{"formula": "rhombohedral SnCa2P2Cl2", "sg": "R-3m", "xc": "GGA-PBE", "unit cell volume (hexagonal axes) [Å³]": 559.4, "number of formula units Z": 3}
{"formula": "tetragonal SrSc2PbO6 (strontium scandium lead oxide)", "sg": "P4/mmm", "xc": "GGA-PBEsol", "unit cell volume [Å³]": 136.8, "number of formula units Z": 1}
{"formula": "cubic Mg6SnO8 (magnesium tin oxide)", "sg": "Fm-3m", "xc": "r²SCAN", "unit cell volume [Å³]": 622.2, "number of atoms in the cell": 60}
{"formula": "cubic CoTe3 (cobalt telluride)", "sg": "Im-3", "xc": "r²SCAN", "unit cell volume [Å³]": 853.1, "number of atoms in the cell": 32}
{"formula": "rutile-type IrO2", "xc": "revPBE", "unit cell volume [Å³]": 66.18, "number of formula units Z": 2}
{"formula": "tetragonal LuBaO2Cl", "sg": "P4mm", "xc": "BLYP", "unit cell volume (Z = 1) [Å³]": 119.0, "volume per atom [Å³]": 23.80}
{"formula": "spinel Al2CdS4", "sg": "Fd-3m", "xc": "GGA-PBEsol", "unit cell volume (56 atoms) [Å³]": 1078}
{"formula": "trigonal Zr2Sn2PtS10 (zirconium tin platinum sulfide)", "sg": "P-3m1", "xc": "r²SCAN+rVV10", "unit cell volume [Å³]": 330.4, "number of atoms in the cell": 15, "volume per atom [Å³]": 22.03}
{"formula": "tetragonal SnZn2GeAs4", "sg": "I-4", "xc": "r²SCAN", "unit cell volume [Å³]": 382.4, "number of formula units Z": 2}
{"formula": "monoclinic LiCuAl2S4 (lithium copper aluminum sulfide)", "sg": "Pc", "xc": "r²SCAN", "unit cell volume [Å³]": 304.0, "number of atoms in the cell": 16, "volume per atom [Å³]": 19.00}
{"formula": "orthorhombic Y-Ru-Ga compound YRuGa", "sg": "Pnma", "xc": "r²SCAN", "unit cell volume [Å³]": 227.4, "number of formula units Z": 4}
{"formula": "orthorhombic Ni3B (nickel boride)", "sg": "Pnma", "xc": "PBE0", "unit cell volume (Z = 4) [Å³]": 145.8}
{"formula": "ZrIrGe", "sg": "P-6m2", "xc": "MACE-MPA-0 (machine-learned potential)", "unit cell volume (3 atoms) [Å³]": 51.13}
{"formula": "tetragonal Y4ZrN5 (yttrium zirconium nitride)", "sg": "I4/m", "xc": "GGA-PBEsol", "unit cell volume [Å³]": 273.3, "number of formula units Z": 2}
{"formula": "hexagonal In2BeP2S", "sg": "P-6m2", "xc": "PET-MAD-S 1.6+D3(BJ) (machine-learned potential)", "unit cell volume (6 atoms) [Å³]": 134.4}
{"formula": "Pt3In", "sg": "I4/mmm", "xc": "r²SCAN+SOC", "unit cell volume [Å³]": 259.7, "number of atoms in the cell": 16}
{"formula": "cubic Ti-Ir-Co-Al compound TiIrCoAl", "sg": "F-43m", "xc": "GGA-PBEsol", "unit cell volume (16 atoms) [Å³]": 210.8, "volume per atom [Å³]": 13.17}
{"formula": "zircon-type CrEuO4", "xc": "SevenNet-0 (machine-learned potential)", "unit cell volume [Å³]": 359.9, "number of atoms in the cell": 24}
{"formula": "trigonal IrRbAsO6", "sg": "P312", "xc": "GGA-PBEsol", "remark": "doubtful", "unit cell volume (9 atoms) [Å³]": 140.6, "volume per atom [Å³]": 15.63}
{"formula": "tetragonal CaSnS2 (calcium tin sulfide)", "sg": "P4/mmm", "xc": "DFT-LDA", "remark": "doubtful: the k-mesh, or the interpolation on it, may be too coarse", "unit cell volume [Å³]": 90.82, "number of atoms in the cell": 4}
{"formula": "monoclinic NiCo3SiGe", "sg": "Pm", "xc": "SevenNet-0 (machine-learned potential)", "unit cell volume [Å³]": 134.9, "number of formula units Z": 2, "volume per atom [Å³]": 11.24}
{"formula": "trigonal GaAl2N3 (gallium aluminum nitride)", "sg": "P-3m1", "xc": "DFT-LDA", "unit cell volume (6 atoms) [Å³]": 50.79}
{"formula": "Al3NiRh", "sg": "P3m1", "xc": "GGA-PBEsol", "unit cell volume (5 atoms) [Å³]": 72.07}
{"formula": "rhombohedral CuN2 (copper nitride)", "sg": "R-3m", "xc": "r²SCAN+rVV10", "unit cell volume (hexagonal axes, Z = 3) [Å³]": 79.93}
{"formula": "tetragonal TiIr5P (titanium iridium phosphide)", "sg": "P4/mmm", "xc": "HSE", "unit cell volume (Z = 1) [Å³]": 99.00}
{"formula": "monoclinic CuZn2AlTe4 (copper zinc aluminum telluride)", "sg": "C2", "xc": "GGA-PBEsol", "unit cell volume (Z = 2) [Å³]": 437.3}
{"formula": "U2Se4S", "sg": "P42/nmc", "xc": "r²SCAN", "unit cell volume [Å³]": 319.5, "number of atoms in the cell": 14, "volume per atom [Å³]": 22.82}
{"formula": "D0a TiCu3", "xc": "GGA-PBEsol", "unit cell volume (Z = 2) [Å³]": 99.35, "volume per atom [Å³]": 12.42}
{"formula": "cubic Lu-Pd-Pb compound LuPdPb", "sg": "F-43m", "xc": "r²SCAN", "unit cell volume (Z = 4) [Å³]": 288.1}
{"formula": "Ba2Pt2Pd2P3", "sg": "I-4m2", "xc": "PET-MAD-S 1.6 (machine-learned potential)", "unit cell volume (Z = 2) [Å³]": 366.2}
{"formula": "W5Si3-type Cr5Si3", "xc": "optB88-vdW", "unit cell volume (32 atoms) [Å³]": 377.3, "volume per atom [Å³]": 11.79}
{"formula": "rutile RuO2", "xc": "GGA-PBE", "unit cell volume (Z = 2) [Å³]": 63.84, "volume per atom [Å³]": 10.64}